Task: estimate the r2SCAN+U result for 9R-BaMnO$_3$(10$\bar{1}$1) surface (BaO-terminated, with Ba beneath, from the bulk band edges).
Answer: surface ionization energy 3.96 eV

Q: What does r2SCAN give for a (001) slab of anglesite (PbSO$_4$) (O-terminated, with O and Pb beneath, from the bulk band edges)?
A: The surface ionization energy is 7.76 eV.

Task: estimate the r2SCAN result for CsCl-type KBr(321) surface.
Answer: surface ionization energy 5.88 eV
Experimentally, KBr (Fm-3m) has a surface ionisation energy of 8.37 eV (photoelectric threshold).

Task: estimate the LDA result for a freestanding sheet of Sc$_2$Se$_3$ (scandium selenide) (P$\bar{3}$m1) (2 ML).
Answer: surface ionization energy 6.44 eV

Q: What does r2SCAN give for the (001) surface of BiCuO3 (Pnma) (ending in half a plane of Bi2Cu2 over O, 2 O, 2 O, O, Bi2Cu2 and O, from the bulk band edges)?
A: The surface ionization energy is 6.08 eV.

Q: What does LDA give for Sr$_2$SiO$_4$(110) surface (P2$_1$/m) (7.7 Å thick film)?
A: The surface ionization energy is 4.04 eV.

Q: What does HSE06 give for BeB$_{12}$C$_2$(10$\bar{1}$4) surface (R$\bar{3}$m) (terminated by half a plane of Be, with 3 B beneath, from the bulk band edges)?
A: The surface ionization energy is 5.66 eV.

Q: What does r2SCAN give for KLi$_2$BO$_3$(011) surface (Pnma) (Li-terminated, with K beneath, from the bulk band edges)?
A: The surface ionization energy is 4.17 eV.

Q: What does SCAN give for beta-cristobalite-type GeO$_2$(110) surface (I$\bar{4}$2d) (5.4 Å thick film)?
A: The surface ionization energy is 8.35 eV.

Q: What does r2SCAN+D3(BJ) give for a freestanding sheet of Zr$_3$TiS$_8$ (zirconium titanium sulfide) (R$\bar{3}$m) (2 ML)?
A: The surface ionization energy is 6.61 eV.

Task: estimate the rVV10 result for a freestanding sheet of Hf$_5$SSe$_8$Te (Cm) (thickness 1 layer).
Answer: surface ionization energy 5.56 eV

Task: estimate the HSE06 result for the (112) surface of Al2SbAs (P-4m2) (ending in Al over AlSbAs, from the bulk band edges).
Answer: surface ionization energy 5.32 eV

Task: estimate the HSE06 result for a (110) slab of Mn$_5$O$_8$ (manganese oxide) (C2/m) (O-terminated, with O and Mn beneath, from the bulk band edges).
Answer: surface ionization energy 6.95 eV

Task: estimate the r2SCAN result for Ba$_3$In$_2$O$_5$F$_2$(001) surface (I4/mmm) (F-terminated, with Ba beneath, from the bulk band edges).
Answer: surface ionization energy 3.40 eV

Task: estimate the r2SCAN result for Sr$_3$(AsO$_4$)$_2$(10$\bar{1}$1) surface (R$\bar{3}$m) (terminated by half a plane of Sr, with Sr and O beneath, from the bulk band edges).
Answer: surface ionization energy 5.25 eV

Task: estimate the HSE06 result for a (011) slab of Y$_4$Al$_2$O$_9$ (yttrium aluminum oxide) (P2$_1$/c) (O-terminated, with O and Al beneath, from the bulk band edges).
Answer: surface ionization energy 7.23 eV

Q: What does r2SCAN give for a (14$\bar{5}$0) slab of Y$_3$ScO$_6$ (yttrium scandium oxide) (R$\bar{3}$) (O-terminated, with Y$_3$O$_5$ beneath, from the bulk band edges)?
A: The surface ionization energy is 5.23 eV.

Task: estimate the r2SCAN result for rocksalt CaTe(100) surface (Fm$\bar{3}$m).
Answer: surface ionization energy 4.87 eV

Q: What does r2SCAN give for ZnH$_2$Se$_2$O$_8$(001) surface (P2$_1$/c) (O-terminated, with H, O (out of SeO), Se (out of SeO), O and O beneath, from the bulk band edges)?
A: The surface ionization energy is 8.58 eV.

Task: estimate the HSE06 result for the (0001) surface of La2MgVO6 (R-3) (ending in half a plane of Mg over LaO3, from the bulk band edges).
Answer: surface ionization energy 3.96 eV

Task: estimate the HSE06 result for pyrite-type PdF$_2$(110) surface (terminated by half a plane of Pd$_2$F$_2$, with F beneath, from the bulk band edges).
Answer: surface ionization energy 8.60 eV

Task: estimate the HSE06 result for a (10$\bar{1}$) slab of Ca$_2$MgMoO$_6$ (calcium magnesium molybdenum oxide) (P2$_1$/c) (O-terminated, with O beneath, from the bulk band edges).
Answer: surface ionization energy 7.86 eV

Task: estimate the r2SCAN+rVV10 result for AgInTeSe(11$\bar{1}$) surface (Cc) (Ag-terminated, with Se beneath, from the bulk band edges).
Answer: surface ionization energy 5.47 eV

Task: estimate the HSE06 result for the (110) surface of Y2MnSe4 (Fd-3m) (ending in half a plane of YSe2 over YMnSe2, from the bulk band edges).
Answer: surface ionization energy 6.68 eV

Q: What does r2SCAN+U give for a (10$\bar{1}$1) slab of Na$_2$Mn$_3$Cl$_8$ (sodium manganese chloride) (R$\bar{3}$m) (terminated by half a plane of Cl, with Mn beneath, from the bulk band edges)?
A: The surface ionization energy is 7.17 eV.

Task: estimate the r2SCAN result for Cd$_{21}$Se$_{22}$S(011) surface (P$\bar{1}$).
Answer: surface ionization energy 5.59 eV

Task: estimate the HSE06 result for ZnAlNO(100) surface (Pca2$_1$) (8.2 Å thick film).
Answer: surface ionization energy 6.22 eV

Q: What does HSE06 give for pyrite-type RuS$_2$(110) surface (Pa$\bar{3}$) (S-terminated, with Ru$_2$S$_2$ beneath, from the bulk band edges)?
A: The surface ionization energy is 6.10 eV.

Task: estimate the HSE06 result for CuBS$_2$(103) surface (I$\bar{4}$2d) (Cu-terminated, with S beneath, from the bulk band edges).
Answer: surface ionization energy 5.94 eV

Task: estimate the r2SCAN result for a (11$\bar{2}$0) slab of La$_3$WO$_6$(BO$_3$) (P6$_3$) (La-terminated, with La and 2 O beneath, from the bulk band edges).
Answer: surface ionization energy 5.24 eV

Task: estimate the HSE06 result for a (110) slab of MgHg$_3$Te$_4$ (magnesium mercury telluride) (P$\bar{4}$3m) (Hg$_2$Te$_2$-terminated, with MgHgTe$_2$ beneath, from the bulk band edges).
Answer: surface ionization energy 5.58 eV

Task: estimate the r2SCAN+D3(BJ) result for a freestanding sheet of Sb$_2$S$_2$Te (bilayer, 0° twist, S atop S).
Answer: ionization potential 5.94 eV